Computed values

| crystal | space group | case | method | remark | result |
|---|---|---|---|---|---|
| sodium tin trichloride (NaSnCl3) | #161 | - | r2SCAN50 | - | theoretical band gap E_g 6.78 eV |
| Hf4GeSb7 | Pm | - | r2SCAN | - | Hf 5d partial density of states at the Fermi level per eV per Hf atom 0.37; Ge 4s partial density of states at the Fermi level per eV per Ge atom 0.052; Ge 4p partial density of states at the Fermi level per eV per Ge atom 0.13; Sb 5s partial density of states at the Fermi level per eV per Sb atom 0.027; Sb 5p partial density of states at the Fermi level per eV per Sb atom 0.20 |
| corundum (alumina) | - | Va(O)-H(i) | r2SCAN | - | metastable transition level ε(+3/+2) measured from the VBM 2.76 eV; metastable transition level ε(0/−1) measured from the VBM 6.24 eV; metastable transition level ε(−1/−2) measured from the VBM 6.99 eV; metastable transition level ε(−2/−3) measured from the VBM 7.15 eV |
| Rb2Sc2NpSe6 | #12 | - | r2SCAN+rVV10 | - | Np spin moment magnitude (with SOC) 2.87 μ_B |
| bismuth iridate (Bi2Ir2O7) | #227 | - | r2SCAN | - | dip position in the reflection spectrum 620 nm; R_min at the reflectivity dip 8 % |
| monoclinic HfO2 | P21/c | Sr on Hf's site next to Y on Hf's site | HSE06 | the host may rearrange around Sr_Hf–Y_Hf(-1) | metastable transition level ε(−1/−2) measured from the VBM 2.05 eV; metastable transition level ε(−1/−2) measured down from the CBM 3.64 eV |
| LaIrGeN | P4/nmm | (100) surface, 6.0 Å film | HSE06 | - | WF 3.43 eV |
| La2Pd2Zn15 | #166 | - | r2SCAN | - | width of the photon-energy range with hyperbolic dispersion 0.00 eV; interband ε_2 averaged over 800–2500 nm 61 |
| La5YSe6 | #12 | - | r2SCAN+rVV10 | - | dip position in the reflection spectrum 400 nm; R_min at the reflectivity dip 7 % |
| Ti14Nb5O4N17 | #2 | - | r2SCAN | - | net magnetization 0.00 μB per atom |
| Y3AlPo6 | #36 | (110) facet | r2SCAN | - | surface energy γ 0.32 J/m2 |
| half-Heusler TiPtGe | F-43m | at 6 GPa | r2SCAN | - | lowest Γ-point phonon frequency excluding acoustic modes (imaginary reported as negative) 209.9 1/cm; mean κ_lat (T = 300 K) 33.64 W m-1 K-1; average κ_L at 300 K (isotopically pure) 34.74 W m-1 K-1 |